Calculated properties

We ran r²SCAN on Sb2TeS5 (Cmcm) and found that its distance of the first peak above the first inflection is 1.5 eV.